{"formula": "LaGaSb2", "sg": "P6/mmm, #191", "xc": "r2SCAN+rVV10", "principal EFG component Vzz at the La site [×10²¹ V/m²]": 2.71, "La quadrupolar asymmetry parameter ηQ": 0.65, "absolute value of the nuclear quadrupole coupling constant of lanthanum [MHz]": 13.5, "highest zero-field quadrupole resonance frequency of the La nuclei [MHz]": 2.76, "principal EFG component Vzz at the Ga site [×10²¹ V/m²]": -10.8, "Ga quadrupolar asymmetry parameter ηQ": 0.62}
{"formula": "Ti4VC4", "sg": "C2/m, #12", "case": "spin-orbit: if heavy", "xc": "r²SCAN", "logarithmic average phonon frequency ω_log [meV]": 41.1, "λ⟨ω²⟩ (r2SCAN, with any SOC correction) [meV²]": 614}
{"formula": "carbon diselenide", "sg": "P42/mnm, #136", "case": "started as P41212", "xc": "r2SCAN+rVV10", "enthalpy of formation [eV/atom]": 0.69}
{"formula": "LaYBi(100)", "sg": "I4/mmm, #139", "case": "8.9 Å film", "xc": "HSEsol+SOC", "WF [eV]": 3.12}
{"formula": "LaSc2Pd9", "sg": "P4/mmm, #123", "xc": "r²SCAN", "mean imaginary part of the interband dielectric function from 800 to 2500 nm": 9.1}
{"formula": "HgC4N2H4Br2", "sg": "C2/m, #12", "case": "neutral N monovacancy, 26-atom cell", "xc": "M05-2X", "remark": "doubtful", "computed largest spacing between adjacent energy levels near the Fermi level [eV]": 4.702}
{"formula": "Sr3Pb3SnS8", "sg": "R-3m, #166", "xc": "r2SCAN+rVV10 shifted to the HSE06 gap", "computed blueshift of the absorption onset from the bandgap [eV]": 1.24, "energy at which direct absorption first reaches 10 per micrometre [eV]": 3.86, "absorption coefficient at 589 nm from direct transitions [per μm]": 0.15, "ideal solar conversion efficiency of a 0.5 micron thick PV cell without phonon-assisted absorption [%]": 7.4}
{"formula": "Li4AuCl3", "sg": "Pm-3m", "xc": "AM05", "enthalpy of formation [eV/atom]": -1.31}
{"formula": "Sc4Pt3Al16", "sg": "P4/mmm, #123", "xc": "r²SCAN", "unscreened Drude plasma energy [eV]": 3.14, "smallest principal value of unscreened ħω_p [eV]": 2.19, "lowest-energy plasmon [eV]": 16.16, "solar absorptance αs (opaque) [%]": 43, "T_vis of a 10 nm film [%]": 18, "hyperbolic window width [eV]": 0.00}
{"formula": "Pt2GaSb", "sg": "P-6m2, #187", "xc": "r²SCAN", "lightness in the CIE L*a*b* color space": 79, "redness (a*)": 1, "b* value": 0.00, "chroma C*": 1}
{"formula": "Ni2IrPdAl4", "sg": "R-3m, #166", "xc": "r²SCAN", "DOS(EF) [per eV per atom]": 0.32}
{"formula": "Mg2CrTaN4", "sg": "P2/m, #10", "xc": "r²SCAN", "net spin moment [μ_B/atom]": 0.00}
{"formula": "Mg4SnSe6", "sg": "Cc, #9", "case": "self-trapped hole polaron", "xc": "r2SCAN+rVV10", "trapping energy [eV]": 0.31, "trap level above the valence band edge [eV]": 0.95, "structural distortion energy ΔE_dist [eV]": 0.64}
{"formula": "Ba2Cu6As5", "sg": "I4/mmm, #139", "xc": "r²SCAN", "lightness in the CIE L*a*b* color space": 61, "redness (a*)": 13, "b* value": 7, "chroma C*": 15}
{"formula": "wurtz-stannite AgCd2GaSe4", "sg": "Pmn21, #31", "case": "at 300 K", "xc": "r2SCAN+rVV10", "frequency at 50% cumulative lattice thermal conductivity for 100 nm grains [cm^-1]": 30, "frequency at 90% cumulative lattice thermal conductivity for 100 nm grains [cm^-1]": 87}
{"formula": "C38H36", "sg": "P-1, #2", "xc": "r2SCAN+rVV10", "density-of-states mass of conduction electrons [mₑ]": 6.0, "CB effective density of states at 300 K [per cm³]": 3.7e+20, "E_CB2 − E_CB1 [eV]": 1.47, "hole effective mass mh* [mₑ]": 4.5, "DOS effective mass m*_DOS (holes) [mₑ]": 4.2, "Nv at 300 K [per cm³]": 2.1e+20}
{"formula": "Rb2CoFeSe4", "sg": "Fddd, #70", "xc": "r2SCAN+rVV10", "per-atom electron population of the occupied Rb(4p) states": 6.0, "occupied Rb 4p band center relative to the Fermi level [eV]": -10.97, "per-atom electron population of the occupied Co(3d) states": 7.5, "occupied Co 3d band center relative to the Fermi level [eV]": -2.88, "per-atom electron population of the occupied Fe(3d) states": 6.3, "occupied Fe 3d band center relative to the Fermi level [eV]": -3.73}
{"formula": "CaCuAs2O7", "sg": "P21/c", "xc": "r²SCAN", "per cent change in a-axis length for a unit-cell volume change of 1 per cent": 0.31, "percentage b-axis strain at 1% volumetric strain": 0.22, "percentage change in lattice constant c for a volume change of 1%": 0.42}
{"formula": "HgZnSe2", "sg": "Pna21", "xc": "r²SCAN", "mass density [g/cm^3]": 6.802, "⟨dNN⟩ [Å]": 2.507, "unit cell dimension a [Å]": 7.206, "b lattice parameter [Å]": 8.373, "c [Å]": 6.861, "average bond length from Se to its 4 closest atoms [Å]": 2.566}
{"formula": "Ir4P4Te3S", "sg": "R3, #146", "case": "-3% biaxial strain in the (0001) plane", "xc": "BLYP", "computed lowest direct band-gap energy E_dir [eV]": 1.215}
{"formula": "BaRhIn5", "sg": "P4/mmm", "xc": "r²SCAN", "worst-axis resistivity scaling figure of merit ρ0 × λ [×10⁻¹⁶ Ω m²]": 28.2}
{"formula": "KCrSn2Br8", "sg": "P-1, #2", "xc": "r2SCAN+U+rVV10", "per-atom electron population of the occupied K(3p) states": 6.0, "occupied K 3p band center relative to the valence band maximum [eV]": -12.77, "per-atom electron population of the occupied Cr(3d) states": 4.5, "occupied Cr 3d band center relative to the valence band maximum [eV]": -2.56, "per-atom electron population of the occupied Sn(5s) states": 1.9, "occupied Sn 5s band center relative to the valence band maximum [eV]": -4.82}
{"formula": "Y6IrO12", "sg": "R-3, #148", "xc": "r²SCAN", "splitting between the top valence band and the next same-spin band [eV]": 0.03}
{"formula": "magnesium sulphite", "sg": "R-3, #148", "xc": "r²SCAN", "valence-band separation Ev1 − Ev2 [eV]": 0.00}
{"formula": "GeSiO4", "sg": "I-4", "xc": "r²SCAN", "shear modulus of elasticity [GPa]": 25, "Young's modulus [GPa]": 58}
{"formula": "CaSbNO2", "sg": "Ima2", "xc": "r²SCAN", "hole effective mass (harmonic mean over directions) [mₑ]": 1.560}
{"formula": "La12Y3In", "sg": "P4/mmm, #123", "xc": "HSE06", "mean density of states in a window of roughly ±0.4 eV centred on EF [states/eV per atom]": 1.164}
{"formula": "MgNiHfTi3O10", "sg": "P2/m", "xc": "HSE06", "maximum local magnetic moment [Bohr magnetons]": 1.69, "μ_0M_s [T]": 0.00, "energy change from FM to the most stable non-FM ordering [meV per magnetic atom]": -2}
{"formula": "HgBeS2", "sg": "Pna21", "xc": "r²SCAN", "cell volume per atom [Å^3/atom]": 19.3}
{"formula": "Ti2ZnGa", "sg": "P4/mmm, #123", "xc": "r²SCAN", "unit cell dimension a [Å]": 4.003, "c [Å]": 3.827, "mass density [g/cm^3]": 6.251, "⟨dNN⟩ [Å]": 2.769, "distance from zinc to the closest atom in its first coordination shell [Å]": 2.769, "distance from zinc to the furthest atom in its first coordination sphere [Å]": 2.830}
{"formula": "MgZn4Al", "sg": "F-43m", "xc": "r²SCAN", "mean Mg Bader volume [Å^3]": 6.3, "mean Zn Bader volume [Å^3]": 17.4, "mean Al Bader volume [Å^3]": 18.4}
{"formula": "Sb2TeSe5", "sg": "Cmcm, #63", "xc": "r2SCAN+rVV10", "mass density [g/cm^3]": 5.01}